First-principles data

HSE06 predicts that an interstitial hydrogen atom in clinoenstatite (MgSiO<sub>3</sub>) has a (1+/1-) charge transition level above the VBM of 4.64 eV and a (1+/1-) charge transition level below the CBM of 2.10 eV. r²SCAN+U+rVV10 gives RbTiI<sub>3</sub> (P1, #1) a shear elastic modulus of 4.8 GPa, a Young's modulus (Y) of 13.0 GPa, a ν of 0.35, a theoretical density of 4.38 g/cm3, a bulk modulus of 14.9 GPa and a universal anisotropic index of 0.57. r²SCAN+rVV10 gives SnH2I2 (C2/m) a 5s orbital population per Sn atom (occupied states) of 1.9, an occupied Sn 5s band centre relative to the VBM of -5.72 eV, a 5p orbital population per Sn atom (occupied states) of 1.7, a 1s orbital population per H atom (occupied states) of 1.0, an occupied H 1s band centre relative to the VBM of -5.70 eV and a 5p orbital population per I atom (occupied states) of 5.2. r²SCAN+SOC predicts that Ca<sub>3</sub>SiO (Pnma, #62) has a valence-band spin splitting Δ<sub>v</sub> of 0.00 meV, an α (VB spin splitting) of 0.00 eV Å, a spin splitting of the conduction band of 0.00 meV and a CB spin-splitting coefficient α of 0.00 eV Å. r2SCAN gives Pd5PtAu6 (Immm) an unscreened free-carrier plasma energy ħω_p of 6.06 eV, a lowest unscreened intraband plasma energy over electric-field directions of 5.96 eV, a localised surface plasmon Q factor (−ε<sub>1</sub>/ε<sub>2</sub>) for 633 nm light of 0.51, a solar absorptivity of the opaque material of 33 %, a fraction of daylight transmitted by a 10-nm-thick film of 29 % and a width of the energy range where the principal components of Re ε differ in sign of 0.00 eV. LAK predicts that Sr<sub>2</sub>MnNbO<sub>6</sub> (I4/m, #87) has a highest spin magnetic moment among all atomic sites of 3.663 μ_B. HSE06+SOC gives perovskite BaZrS<sub>3</sub> a Seebeck tensor component S<sub>aa</sub> at 900 K without doping of -742 μV K⁻¹, an intrinsic b-axis thermopower at 900 K of -802 μV K⁻¹ and an intrinsic c-axis thermopower at 900 K of -740 μV K⁻¹. r2SCAN predicts that Ca<sub>2</sub>Co<sub>2</sub>Ir<sub>3</sub>B<sub>4</sub> (Fmmm, #69) has a DOS at the Fermi level of 0.44 per eV per atom. r2SCAN gives Pt<sub>2</sub>AuPb<sub>4</sub> (R-3m, #166) a cell volume per atom of 24.6 Å3/atom. r2SCAN gives MgNb3Ru4 (I4/mmm) a ħΩ_p of 3.4 eV, a root mean square electron velocity on the Fermi surface of 0.41 ×10⁶ m/s, an ω<sub>log</sub> of 16 meV, a root-mean-square phonon energy ħω_2 weighted by electron–phonon coupling of 18 meV, an electron-phonon coupling constant λ times mean square phonon energy of 210 meV² and a phonon energy at 50% of the integrated e-ph coupling strength λ of 16 meV. r2SCAN predicts that KLi<sub>2</sub>SnF<sub>8</sub> (P-1, #2) has an electron band mass of 8.00 m₀. r2SCAN predicts that CoNi<sub>2</sub>Mn (R-3m, #166) has a magnetization M of 1.72 μB per atom. r²SCAN and r²SCAN+rVV10 gives SrCaMgP<sub>2</sub> (Cmc2<sub>1</sub>, #36) an electronic part of the relative permittivity (ε<sub>el</sub>) of 7.09, an ε<sub>ion</sub> of 7.48, a n of 2.66, an optical birefringence of 0.021, a reflectance R (hν < E<sub>g</sub>) of 0.206 and an electronic contribution to the polarizability of 19.7 Å³ per formula unit. MACE-MPA-0 (machine-learned potential) gives BeZn<sub>2</sub>CdSeTe<sub>3</sub> (Pm, #6) an isotropic shear modulus μ (Hill approximation) of 21.16 GPa, a VRH Young's modulus of 55.53 GPa, a highest Γ-point phonon frequency of the simulation cell of 467.9 cm⁻¹, a mixing enthalpy with respect to Amm2 BeZn<sub>3</sub>SeTe<sub>3</sub> and Amm2 BeCd<sub>3</sub>SeTe<sub>3</sub> of 13.86 meV per atom, a ν<sub>VRH</sub> of 0.312 and a longitudinal sound velocity v<sub>l</sub> (polycrystalline) of 3.825 km/s. r²SCAN+SOC predicts that Nb<sub>6</sub>WFe (I4/mmm, #139) has a local orbital moment on W for spin quantisation along the c axis of -0.010 μ_B, a local orbital moment on Fe for spin quantisation along the c axis of 0.051 μ_B and a m<sub>L</sub>(Fe) with spins along the a direction of 0.049 μ_B. r2SCAN predicts that Mg<sub>4</sub>As<sub>3</sub> (I-43d, #220) has a Mg-site V<sub>zz</sub> of 0.00 ×10²¹ V/m², an As-site V<sub>zz</sub> of 2.89 ×10²¹ V/m², an EFG asymmetry parameter η at the As site of 0.00, an absolute value of the nuclear quadrupole coupling constant of arsenic of 21.7 MHz and a maximum arsenic nuclear quadrupole resonance (NQR) frequency of 10.9 MHz. r²SCAN with HSE06's shift gives glassy Ge<sub>35</sub>As<sub>28</sub>Se<sub>37</sub> (at.%) (remark: a learned potential made the glass; this method failed a lab check: Tauc gap, between like materials) a theoretical optical gap E<sub>opt</sub> from Tauc extrapolation of 0.876 eV. time-dependent r²SCAN gives Er<sub>3</sub>Pt<sub>2</sub>Si<sub>3</sub> (Cmcm, #63) a position of the main maximum of −Im(1/ε) in TD-DFT of 17.7 eV. r²SCAN shifted to the HSE06 gap gives TbHoO<sub>2</sub>(OH)<sub>2</sub> (Pm, #6) a n(589 nm, E ⊥ ab) of 1.83, a refractive index n along [010] at λ = 589 nm of 1.88 and an a-axis refractive index at 589 nm of 1.88. r²SCAN+rVV10 gives Nb<sub>2</sub>Te<sub>6</sub>I (P2<sub>1</sub>/c, #14) a depth of the monolayer conduction band minimum below the vacuum level of 4.09 eV, a single-layer thickness (outermost atoms, center to center) of 5.13 angstrom, a repeat distance per layer in the bulk of 6.78 angstrom and a shortest interlayer contact distance d<sub>min</sub> of 3.73 angstrom. HSE06 predicts that BiMn<sub>2</sub>SnO<sub>6</sub> (P1, #1) has a theoretical bandgap of 2.64 eV. r2SCAN gives Co<sub>3</sub>Ni<sub>2</sub> (R-3m, #166) an imaginary dielectric function ε<sub>2</sub> (interband only) at 3 eV of 15 and an imaginary dielectric function ε<sub>2</sub> (interband only) at 5 eV of 4.0. r2SCAN gives Y<sub>2</sub>CuGa (P4/mmm, #123) an unscreened free-carrier plasma energy ħω_p of 4.21 eV, a lowest unscreened intraband plasma energy over electric-field directions of 4.16 eV, a lowest-energy plasmon of 13.29 eV, a solar absorptivity of the opaque material of 48 %, a fraction of daylight transmitted by a 10-nm-thick film of 28 % and a width of the energy range where the principal components of Re ε differ in sign of 0.00 eV. HSE06+SOC gives electrons in Ga4SbAs3 (P-43m) a maximum S²σ/τ at 300 K of 3.5 ×10¹⁰ W/(m K² s), a maximum S²σ/τ at 600 K of 13 ×10¹⁰ W/(m K² s) and a maximum S²σ/τ at 900 K of 30 ×10¹⁰ W/(m K² s). HSE06 gives a silicon antisite on the gallium site in MgGa<sub>2</sub>SiAs<sub>4</sub> (I-42m, #121) a (1+/0) charge transition level above the VBM of 1.54 eV and a (1+/0) charge transition level below the CBM of 0.01 eV. r2SCAN predicts that W<sub>2</sub>MnB<sub>2</sub> (Immm, #71) has an intraband plasma frequency of 4.97 eV, an RMS Fermi velocity of 4.61 ×10⁵ m/s, a λ × ρ<sub>0</sub> of 9.87 ×10⁻¹⁶ Ω m², a smallest intraband plasma frequency of 4.74 eV, a maximum Drude plasma frequency of 5.19 eV and a resistivity scaling figure of merit ρλ for the best axis of 9.21 ×10⁻¹⁶ Ω m². r2SCAN gives PuGa (Immm, #71) a mean Pu Bader volume of 22.8 Å^3 and a mean Ga Bader volume of 21.7 Å^3. HSE06 predicts that a barium-site vacancy in BaAgScSe<sub>3</sub> (P2<sub>1</sub>/m, #11) has a (0/1-) charge transition level above the VBM of 0.03 eV, a (0/1-) charge transition level below the CBM of 1.39 eV, a (1-/2-) charge transition level above the VBM of 0.11 eV and a (1-/2-) charge transition level below the CBM of 1.30 eV. r²SCAN+rVV10 predicts that C<sub>15</sub>H<sub>14</sub>N<sub>2</sub>O<sub>4</sub> (C2/c, #15) has a 2p orbital population per C atom (occupied states) of 2.7, an occupied C 2p band centre relative to the VBM of -4.76 eV, a 1s orbital population per H atom (occupied states) of 0.7, an occupied H 1s band centre relative to the VBM of -5.20 eV, a 2p orbital population per O atom (occupied states) of 4.4 and an occupied O 2p band centre relative to the VBM of -3.53 eV. MS-B86bl predicts that the (010) surface of AgSbSe (Pnma) (10.7 Å film) (remark: doubtful: it includes the strain energy of another functional's geometry) has a surface energy per unit area of 0.25 J/m2. r2SCAN predicts that SrRhPdSn2 (P4/nmm) has a Rh–Sn nearest-neighbor distance of 2.63 angstrom, a Pd–Sn nearest-neighbor distance of 2.70 angstrom and a Sr–Pd nearest-neighbor distance of 3.44 angstrom. HSE06 predicts that Rb<sub>3</sub>Zn<sub>2</sub>MnF<sub>9</sub> (P-3m1, #164) has a theoretical smallest direct gap of 4.90 eV.